DFT results

GeSi2 (C2/m) by PET-OMAD-S (machine-learned potential) => lowest optical phonon frequency at Γ (imaginary shown as negative) 95.54 cm-1, α_V/3 (300 K) 2.696 10⁻⁶/K, Grüneisen parameter at 300 K 0.387, heat capacity C_p at 300 K 63.36 J/(mol K), entropy at 298.15 K 73.74 J/(mol K)